Computed values

[SCAN+rVV10] Nb2Pt3 (I4/mmm): unit cell volume = 160.8 Å³, number of formula units Z = 2
[HSE06 hybrid DFT] VNb5N3 (Cm): cell volume V (18 atoms) = 229.3 Å³, volume per atom = 12.74 Å³